First-principles data

- PbCa3Ge2O8 (C2, monoclinic): GGA-PBEsol mean bond length at the Ca site for 6-fold coordination 2.385 Å, mean bond length at the Pb site for 6-fold coordination 2.530 Å